[DFT (r2SCAN)] tetragonal Ca3MgO4 (P4/mmm, no. 123): ΔHf = -3.07 eV atom⁻¹
[DFT (r2SCAN)] tetragonal Th2Al (I4/mcm, no. 140): ΔHf = -0.26 eV atom⁻¹
[DFT (r2SCAN)] Ba4BiFeO8 (Cmmm): ΔHf = -2.34 eV atom⁻¹
[DFT (r2SCAN)] tetragonal Sr2AgAuBi2 (P-4m2, no. 115): ΔHf = -0.72 eV atom⁻¹
[revPBE] LiF: ΔHf = -2.83 eV atom⁻¹ [observed: formation enthalpy = -611.9 kJ/mol (rock-salt, 298 K)]
[hybrid DFT (HSE06)] BaSrIn2P2 (P-3m1) (remark: doubtful: it includes the strain energy of another functional's geometry): ΔHf = -0.71 eV atom⁻¹
[DFT (r2SCAN)] monoclinic Ac2GaSi (P21/m, no. 11): ΔHf = -0.67 eV atom⁻¹
[r²SCAN+rVV10] trigonal Cs3SrCd2Br9 (P-3m1, no. 164): ΔHf = -1.74 eV atom⁻¹